First-principles data

Task: estimate the AMSET without the carriers' screening of phonons (r2SCAN's bands fitted to HSE06's, with spin-orbit coupling) result for cubic SnHgSr$_2$ (space group Fm$\bar{3}$m) (temperature: 600, bands: hse06, carriers: holes, doping: 19).
Answer: hole POP scattering rate at 600 K (undoped crystal) 20.5 per ps and AMSET-predicted Seebeck coefficient α at n$_h$ = 10¹⁹ cm⁻³ and T = 600 K 94 uV/K